r2SCAN+SOC predicts that AuITe2 (Pmma) (remark: The undoped crystal's own electrons and holes change the coefficient by 10 μV/K or more up to 10²⁰ per cm³ at 300 K, up to 10²⁰ at 600 K and up to 10²⁰ at 900 K, and the second set's often at heavier doping and lower temperature too. Those values hang on the overlap, and on giving electrons and holes the same relaxation time. r2SCAN can close a real gap. HSE06 gives these bands no gap) has an intrinsic Seebeck coefficient along the c axis at room temperature of -52 μV/K, an intrinsic Seebeck coefficient along the c axis at 600 K of -75 μV/K and an intrinsic Seebeck coefficient along the c axis at 900 K of -83 μV/K.

HSE06+SOC predicts that SrIr2P2 (P3221) has a thermopower S (undoped, T = 300 K) of -126 μV/K, a thermopower S (undoped, T = 600 K) of -76 μV/K and a thermopower S (undoped, T = 900 K) of -67 μV/K.